First-principles data

| Crystal | Space group | Functional | Remark | Formation enthalpy [eV/atom] |
|---|---|---|---|---|
| Rb2ZnSbH | No. 11 | r²SCAN+rVV10 | - | -0.4 |
| KZr3O6 | Cm | HSE06 | doubtful: it includes the strain energy of another functional's geometry | -3.1 |
| GaAlBNAs2 | Cm | WC | - | -0.2 |
| NaSrBi intermetallic | No. 216 | PET-MAD-S 1.6 (machine-learned potential) | - | -0.9 |
| AgCu8 intermetallic | No. 139 | r2SCAN | - | 0.0 |
| ScZr2Fe9 intermetallic | No. 166 | r2SCAN | - | -0.1 |
| Ag6AuS4 (silver gold sulfide) | No. 8 | r2SCAN | - | -0.1 |
| Sr3Zn3Ga2 intermetallic | No. 63 | r2SCAN | - | -0.4 |
| Tl2NpGeSe4 | P2/m | r²SCAN+rVV10 | - | -0.8 |
| V2ZnSn2 intermetallic | No. 156 | r2SCAN | - | -0.1 |
| CsK2AgI4 (cesium potassium silver iodide) | No. 63 | r²SCAN+rVV10 | - | -1.4 |
| Ti3Ru4Ga intermetallic | No. 47 | r2SCAN | - | -0.8 |